{"compound": "HfSi₂GeO₈", "space_group": "P1̄, no. 2", "method": "MACE-MPA-0+D3(BJ) (machine-learned potential)", "volume of the conventional unit cell [Å³]": 111.5, "number of atoms in the cell": 12, "volume per atom [Å³]": 9.292}
{"compound": "ThTe3", "space_group": "Cmcm", "method": "r²SCAN+rVV10", "volume of the unit cell [Å³]": 510.2, "number of atoms in the cell": 16}
{"compound": "BaPbZr2O6", "space_group": "R3", "method": "DFT-PBE", "cell volume (hexagonal axes, 30 atoms) [Å³]": 450.0}
{"compound": "palladium diphosphide", "space_group": "C2/c, no. 15", "method": "DFT-r2SCAN", "volume of the unit cell (Z = 4) [Å³]": 202.6}
{"compound": "ordered SrZr₀.₅Ti₀.₅O₃", "space_group": "P4/mmm, no. 123", "method": "DFT-r2SCAN", "unit cell volume (10 atoms) [Å³]": 131.3}
{"compound": "Ni₂CaGe", "space_group": "P6₃/mmc, no. 194", "method": "DFT-r2SCAN", "volume of the unit cell [Å³]": 139.3, "number of formula units Z": 2}
{"compound": "CdAg2Sn", "space_group": "Fm-3m", "method": "DFT-PBE", "conventional cell volume [Å³]": 339.8, "number of formula units Z": 4}
{"compound": "Ga₂Cs₂As₂O", "space_group": "C2/m, no. 12", "method": "SevenNet-l3i5 (machine-learned potential)", "unit cell volume (Z = 2) [Å³]": 395.8}
{"compound": "Cr₃LiRb₂F₁₂", "space_group": "R3̄m, no. 166", "method": "PBE+U", "unit cell volume (hexagonal axes) [Å³]": 840.2, "number of formula units Z": 3}
{"compound": "InNiIO₆", "space_group": "P4₂nm, no. 102", "method": "DFT-r2SCAN", "conventional cell volume (18 atoms) [Å³]": 207.0}
{"compound": "Sn₂S₂SeTe", "space_group": "P1, no. 1", "method": "HSE06+D3(BJ)", "cell volume V [Å³]": 147.6, "number of formula units Z": 1}
{"compound": "rock-salt zinc(II) sulfide", "method": "DFT-PBEsol", "unit cell volume (Z = 4) [Å³]": 126.7}
{"compound": "Zn8AgAu", "space_group": "P2/m", "method": "SevenNet-l3i5 (machine-learned potential)", "cell volume (10 atoms) [Å³]": 158.6}
{"compound": "Pd₉PtFeMn", "space_group": "P3m1, no. 156", "method": "MACE-MPA-0 (machine-learned potential)", "cell volume V (12 atoms) [Å³]": 182.6}
{"compound": "SnRhLa₃", "space_group": "Amm2, no. 38", "method": "DFT-r2SCAN", "cell volume (Z = 4) [Å³]": 616.6}
{"compound": "rock-salt hafnium mononitride", "method": "DFT-PBE", "unit cell volume [Å³]": 92.56, "number of atoms in the cell": 8, "volume per atom [Å³]": 11.57}